DFT results

AgNb₃VS₈ [#160] by r2SCAN+rVV10 → energy above the convex hull 46 meV per atom, cohesive energy (E_coh) 5.17 eV/atom, Fermi-level density of states 0.36 per eV per atom, band-structure Sommerfeld coefficient γ_band 11.2 mJ/(mol K²), theoretical density 4.77 g/cm^3
Zr₄RhPd [#65] by DFT (r2SCAN) → energy above the convex hull 0.0 meV per atom, cohesive energy (E_coh) 5.93 eV/atom, Fermi-level density of states 0.64 per eV per atom, band-structure Sommerfeld coefficient γ_band 9.06 mJ/(mol K²), theoretical density 8.09 g/cm^3
Nb₄C₂SbAs [#187] by DFT (r2SCAN) → energy above the convex hull 35 meV per atom, cohesive energy (E_coh) 6.42 eV/atom, Fermi-level density of states 0.46 per eV per atom, band-structure Sommerfeld coefficient γ_band 8.80 mJ/(mol K²), theoretical density 8.12 g/cm^3, formation energy with SOC -0.619 eV/atom
La5Co2Cu5 [C2/m] by DFT (r2SCAN) → energy above the convex hull 118 meV per atom, cohesive energy (E_coh) 4.08 eV/atom, Fermi-level density of states 0.83 per eV per atom, band-structure Sommerfeld coefficient γ_band 23.4 mJ/(mol K²), theoretical density 6.97 g/cm^3
Y₂RhIr [#123] by DFT (r2SCAN) → energy above the convex hull 12 meV per atom, cohesive energy (E_coh) 6.08 eV/atom, Fermi-level density of states 0.44 per eV per atom, band-structure Sommerfeld coefficient γ_band 4.12 mJ/(mol K²), theoretical density 9.86 g/cm^3, formation energy with SOC -0.865 eV/atom
Hf₃CrCo₈ [#160] by DFT (r2SCAN) → energy above the convex hull 31 meV per atom, cohesive energy (E_coh) 5.24 eV/atom, Fermi-level density of states 0.96 per eV per atom, band-structure Sommerfeld coefficient γ_band 27.1 mJ/(mol K²), theoretical density 11.03 g/cm^3, formation energy with SOC -0.208 eV/atom
Nb4MnRh5 [P4/mmm] by DFT (r2SCAN) → energy above the convex hull 11 meV per atom, cohesive energy (E_coh) 6.06 eV/atom, Fermi-level density of states 0.77 per eV per atom, band-structure Sommerfeld coefficient γ_band 18.2 mJ/(mol K²), theoretical density 10.21 g/cm^3
V₅RhIr₄ [#123] by DFT (r2SCAN) → energy above the convex hull 49 meV per atom, cohesive energy (E_coh) 6.26 eV/atom, Fermi-level density of states 0.88 per eV per atom, band-structure Sommerfeld coefficient γ_band 20.7 mJ/(mol K²), theoretical density 13.67 g/cm^3, cohesive energy per atom with spin-orbit coupling (SOC) 5.92 eV/atom
Li₇Pb₂ [#164] by DFT (r2SCAN) → energy above the convex hull 0.0 meV per atom, cohesive energy (E_coh) 2.23 eV/atom, Fermi-level density of states 0.22 per eV per atom, band-structure Sommerfeld coefficient γ_band 4.59 mJ/(mol K²), theoretical density 4.63 g/cm^3, formation energy with SOC -0.398 eV/atom; vs expt.: Li7Pb2 (hexagonal, P321): density 4.53 g/cm³ (helium displacement densitometer)
La₂ScMg [#99] by DFT (r2SCAN) → energy above the convex hull 63 meV per atom, cohesive energy (E_coh) 3.41 eV/atom, Fermi-level density of states 0.97 per eV per atom, band-structure Sommerfeld coefficient γ_band 9.16 mJ/(mol K²), theoretical density 4.65 g/cm^3
Sc₆SbO₁₂ [#148] by DFT (r2SCAN) → energy above the convex hull 52 meV per atom, cohesive energy (E_coh) 6.50 eV/atom, Fermi-level density of states 0.41 per eV per atom, band-structure Sommerfeld coefficient γ_band 18.1 mJ/(mol K²), theoretical density 4.48 g/cm^3, formation energy with SOC -3.297 eV/atom
SrMn₄O₈ [#166] by r2SCAN+U → energy above the convex hull 74 meV per atom, Fermi-level density of states 0.34 per eV per atom, band-structure Sommerfeld coefficient γ_band 10.4 mJ/(mol K²), theoretical density 4.06 g/cm^3
Cu₅Ga₆ [#71] by DFT (r2SCAN) → energy above the convex hull 112 meV per atom, cohesive energy (E_coh) 3.32 eV/atom, Fermi-level density of states 0.27 per eV per atom, band-structure Sommerfeld coefficient γ_band 7.0 mJ/(mol K²), theoretical density 7.90 g/cm^3
Rh₃Si [#140] by DFT (r2SCAN) → energy above the convex hull 45 meV per atom, cohesive energy (E_coh) 5.76 eV/atom, Fermi-level density of states 0.80 per eV per atom, band-structure Sommerfeld coefficient γ_band 7.56 mJ/(mol K²), theoretical density 10.49 g/cm^3
Y₄RhAg [#216] by DFT (r2SCAN) → energy above the convex hull 3 meV per atom, cohesive energy (E_coh) 4.58 eV/atom, Fermi-level density of states 0.85 per eV per atom, band-structure Sommerfeld coefficient γ_band 12.06 mJ/(mol K²), theoretical density 6.12 g/cm^3
Ni₃Mn(PO₄)₄ [#6] by r2SCAN+U → energy above the convex hull 101 meV per atom, Fermi-level density of states 0.09 per eV per atom, band-structure Sommerfeld coefficient γ_band 5.0 mJ/(mol K²), theoretical density 4.00 g/cm^3